Computed values

Q: What does PET-OMAD, quasi-harmonic to first order, at constant pressure, on a structure that the potential relaxed and DFT didn't give for HgAuCa (#189)?
A: The heat capacity at constant pressure at 300 K by a learned potential is 75.9 J/(mol K).

Task: estimate the a learned potential, quasi-harmonic to first order, at constant pressure, on a structure that the potential relaxed and DFT didn't result for Al2Ru3Ce2La3 (#199).
Answer: heat capacity at constant pressure at 300 K by a learned potential 241 J/(mol K)

Task: estimate the a learned potential, quasi-harmonic to first order, at constant pressure, on a structure that the potential relaxed and DFT didn't result for GaHf3Sc4 (#187).
Answer: heat capacity at constant pressure at 300 K by a learned potential 192.8 J/(mol K)

Task: estimate the a learned potential, quasi-harmonic to first order, at constant pressure, on a structure that the potential relaxed and DFT didn't result for NbCoB3 (Cmcm).
Answer: heat capacity at constant pressure at 300 K by a learned potential 84.5 J/(mol K)

Q: What does PET-OMAD, quasi-harmonic to first order, at constant pressure (on a structure that the potential relaxed and DFT didn't) give for ZnSiAs2 (P-4m2)?
A: The heat capacity at constant pressure at 300 K by a learned potential is 90.8 J/(mol K).

Task: estimate the a learned potential, quasi-harmonic to first order, at constant pressure, on a structure that the potential relaxed and DFT didn't result for Sn4Ti2Zr3 (#193).
Answer: heat capacity at constant pressure at 300 K by a learned potential 216.0 J/(mol K)

Q: What does PET-OMAD, quasi-harmonic to first order, at constant pressure, on a structure that the potential relaxed and DFT didn't give for TlAuCa (#189)?
A: The heat capacity at constant pressure at 300 K by a learned potential is 76.2 J/(mol K).

Q: What does a learned potential, quasi-harmonic to first order, at constant pressure, on a structure that the potential relaxed and DFT didn't give for Sn2InYb2 (#100)?
A: The heat capacity at constant pressure at 300 K by a learned potential is 125.5 J/(mol K).

Task: estimate the PET-OMAD, quasi-harmonic to first order, at constant pressure (on a structure that the potential relaxed and DFT didn't) result for L10 ZnNi.
Answer: heat capacity at constant pressure at 300 K by a learned potential 47.8 J/(mol K)

Task: estimate the a learned potential, quasi-harmonic to first order, at constant pressure, on a structure that the potential relaxed and DFT didn't result for ZnMnB4 (#55).
Answer: heat capacity at constant pressure at 300 K by a learned potential 100.8 J/(mol K)

Q: What does a learned potential, quasi-harmonic to first order, at constant pressure, on a structure that the potential relaxed and DFT didn't give for WCr2O6 (#162)?
A: The heat capacity at constant pressure at 300 K by a learned potential is 161.1 J/(mol K).

Task: estimate the a learned potential, quasi-harmonic to first order, at constant pressure, on a structure that the potential relaxed and DFT didn't result for Cr2Li3Na3F12 garnet.
Answer: heat capacity at constant pressure at 300 K by a learned potential 420 J/(mol K)

Q: What does a learned potential, quasi-harmonic to first order, at constant pressure, on a structure that the potential relaxed and DFT didn't give for Fe2VSb3O12 (I41md)?
A: The heat capacity at constant pressure at 300 K by a learned potential is 326 J/(mol K).

Task: estimate the a learned potential, quasi-harmonic to first order, at constant pressure, on a structure that the potential relaxed and DFT didn't result for Pd7Ca4Ge6 (#229).
Answer: heat capacity at constant pressure at 300 K by a learned potential 415 J/(mol K)

Q: What does a learned potential, quasi-harmonic to first order, at constant pressure, on a structure that the potential relaxed and DFT didn't give for CoCuSm2O6 (#148)?
A: The heat capacity at constant pressure at 300 K by a learned potential is 212 J/(mol K).

Q: What does PET-OMAD, quasi-harmonic to first order, at constant pressure (on a structure that the potential relaxed and DFT didn't) give for TcSiP (#12)?
A: The heat capacity at constant pressure at 300 K by a learned potential is 63.6 J/(mol K).

Task: estimate the a learned potential, quasi-harmonic to first order, at constant pressure, on a structure that the potential relaxed and DFT didn't result for In3Rh3Ge4 (#229).
Answer: heat capacity at constant pressure at 300 K by a learned potential 242 J/(mol K)

Q: What does a learned potential, quasi-harmonic to first order, at constant pressure, on a structure that the potential relaxed and DFT didn't give for NbLuC2 (#166)?
A: The heat capacity at constant pressure at 300 K by a learned potential is 77.6 J/(mol K).

Q: What does a learned potential, quasi-harmonic to first order, at constant pressure, on a structure that the potential relaxed and DFT didn't give for zircon-type samarium vanadate (SmVO4)?
A: The heat capacity at constant pressure at 300 K by a learned potential is 112.8 J/(mol K).

Task: estimate the a learned potential, quasi-harmonic to first order, at constant pressure, on a structure that the potential relaxed and DFT didn't result for CuLiK2F6 (#225).
Answer: heat capacity at constant pressure at 300 K by a learned potential 226 J/(mol K)

Q: What does a learned potential, quasi-harmonic to first order, at constant pressure, on a structure that the potential relaxed and DFT didn't give for Zn3Cd14Y2 (#166)?
A: The heat capacity at constant pressure at 300 K by a learned potential is 483 J/(mol K).

Q: What does a learned potential, quasi-harmonic to first order, at constant pressure, on a structure that the potential relaxed and DFT didn't give for Cu2Ge3As4 (#119)?
A: The heat capacity at constant pressure at 300 K by a learned potential is 210.6 J/(mol K).

Task: estimate the a learned potential, quasi-harmonic to first order, at constant pressure, on a structure that the potential relaxed and DFT didn't result for Co2Nb3B6 (#12).
Answer: heat capacity at constant pressure at 300 K by a learned potential 192 J/(mol K)

Q: What does a learned potential, quasi-harmonic to first order, at constant pressure, on a structure that the potential relaxed and DFT didn't give for Rh6MgBa4Sb6 (#229)?
A: The heat capacity at constant pressure at 300 K by a learned potential is 418 J/(mol K).

Task: estimate the PET-OMAD, quasi-harmonic to first order, at constant pressure (on a structure that the potential relaxed and DFT didn't) result for ZnAl2S4 (I-42m).
Answer: heat capacity at constant pressure at 300 K by a learned potential 152.6 J/(mol K)

Q: What does a learned potential, quasi-harmonic to first order, at constant pressure, on a structure that the potential relaxed and DFT didn't give for Sr2CrB2O6 (#12)?
A: The heat capacity at constant pressure at 300 K by a learned potential is 191 J/(mol K).

Q: What does PET-MAD, quasi-harmonic to first order, at constant pressure (on a structure that the potential relaxed and DFT didn't) give for RuLaPO (#129)?
A: The heat capacity at constant pressure at 300 K by a learned potential is 88.4 J/(mol K).

Task: estimate the a learned potential, quasi-harmonic to first order, at constant pressure, on a structure that the potential relaxed and DFT didn't result for YGe (#62).
Answer: heat capacity at constant pressure at 300 K by a learned potential 48.2 J/(mol K)

Q: What does a learned potential, quasi-harmonic to first order, at constant pressure, on a structure that the potential relaxed and DFT didn't give for Nb5B3C (Cmcm)?
A: The heat capacity at constant pressure at 300 K by a learned potential is 171.0 J/(mol K).

Experimentally, NbC (Fm-3m) has a heat capacity of 36.8 J/(mol K) (B1).
Q: What does PET-OMAD, quasi-harmonic to first order, at constant pressure, on a structure that the potential relaxed and DFT didn't give for rock-salt NbC (Fm-3m)?
A: The heat capacity at constant pressure at 300 K by a learned potential is 38.6 J/(mol K).

Task: estimate the PET-OMAD, quasi-harmonic to first order, at constant pressure (on a structure that the potential relaxed and DFT didn't) result for CuPt-ordered In2SbAs (#160).
Answer: heat capacity at constant pressure at 300 K by a learned potential 96.4 J/(mol K)

Q: What does a learned potential, quasi-harmonic to first order, at constant pressure, on a structure that the potential relaxed and DFT didn't give for CoYB4 (#55)?
A: The heat capacity at constant pressure at 300 K by a learned potential is 99.0 J/(mol K).